{"compound": "Ru5MnHf6", "space_group": "Immm, no. 71", "method": "r²SCAN", "Bader partial charge averaged over Hf sites [e]": 1.51, "Bader partial charge averaged over Mn sites [e]": -0.84, "Bader partial charge averaged over Ru sites [e]": -1.64}
{"compound": "InSeO4H", "space_group": "P-1, no. 2", "system": "O vacancy defect, 2i site at (0.14, 0.16, 0.71)", "method": "r²SCAN with HSE06 band edges", "remark": "further charges may be stable", "E_ZPL (electron capture, initial charge +1) [eV]": 2.75, "reorganisation energy λ for electron capture by a centre of charge +1 [eV]": 0.98, "average phonon energy ⟨ħω⟩ for electron trapping at a defect of charge +1 [meV]": 72, "classical energy barrier to non-radiative electron capture by the defect in charge state +1 [eV]": 0.81, "emission peak energy for radiative electron capture in charge state +1 [eV]": 1.78, "300 K emission peak width (FWHM) for capture of a CBM electron by the +1 charge state [eV]": 0.67}
{"compound": "AcO2H2I", "space_group": "P21/m, no. 11", "method": "r²SCAN+rVV10", "VB1–VB2 splitting [eV]": 0.00}
{"compound": "Ir3MoZr4", "space_group": "I4/mmm, no. 139", "method": "HSE", "electronic density of states near the Fermi level (within about 0.2 eV) [states/eV per atom]": 0.305}